DFT results

HgGaO2 (C2/m)
functional: hybrid DFT (HSE06)
theoretical direct band gap: 0.87 eV
theoretical band gap including spin-orbit coupling: 0.77 eV

Tl2PbCeS4 (P2/m)
functional: hybrid DFT (HSE06)
theoretical direct band gap: 1.04 eV
theoretical band gap including spin-orbit coupling: 0.74 eV
theoretical SOC-corrected minimum direct gap: 0.91 eV

LiZrPdTl (F-43m)
functional: hybrid DFT (HSE06)
theoretical direct band gap: 1.45 eV
theoretical band gap including spin-orbit coupling: 0.73 eV
theoretical SOC-corrected minimum direct gap: 1.22 eV

Na2Cu(CO3)(SO4) (P2_1/m)
functional: hybrid DFT (HSE06)
theoretical direct band gap: 4.14 eV

Cm5Nb2O12 (C2/m)
functional: DFT (r2SCAN)
theoretical direct band gap: 0.96 eV

RbClF4 (I4/mcm)
functional: hybrid DFT (HSE06)
theoretical direct band gap: 5.62 eV
theoretical band gap including spin-orbit coupling: 5.53 eV

LiMg2AtO6 (R3)
functional: hybrid DFT (HSE06)
theoretical direct band gap: 3.05 eV
theoretical band gap including spin-orbit coupling: 2.99 eV
theoretical SOC-corrected minimum direct gap: 3.08 eV

C2H2N4O12 (P2_1/c)
functional: r2SCAN+rVV10
theoretical direct band gap: 4.47 eV

V2O(PO4)2 (Pnma)
functional: hybrid DFT (HSE06)
theoretical direct band gap: 2.58 eV

CsW3Cl9 (P-3)
functional: hybrid DFT (HSE06)
theoretical direct band gap: 1.49 eV

MgHfMoO6 (P4_2nm)
functional: DFT (r2SCAN)
theoretical direct band gap: 2.15 eV
theoretical band gap including spin-orbit coupling: 2.15 eV

Na4TeO5 (P-1)
functional: hybrid DFT (HSE06)
theoretical direct band gap: 4.17 eV
theoretical band gap including spin-orbit coupling: 4.03 eV
theoretical SOC-corrected minimum direct gap: 4.17 eV